DFT results

Within MACE-MPA-0 (machine-learned potential), orthorhombic EuRuIrGe₂ [F222, no. 22] is found to have a cell volume of 382.0 Å³, a number of atoms in the cell of 20 and a volume per atom of 19.10 Å³. TiCu2Pt [P4mm] was studied in PBEsol, where its cell volume equals 53.45 Å³ and its number of formula units Z equals 1. diamond cubic Si [Fd-3m] was studied in RPBE, where its cell volume (8 atoms) equals 166.1 Å³ and its volume per atom equals 20.77 Å³. tetragonal KB₃H [I4/mmm, no. 139] was studied in r2SCAN, where its cell volume equals 261.8 Å³, its number of atoms in the cell equals 20 and its volume per atom equals 13.09 Å³.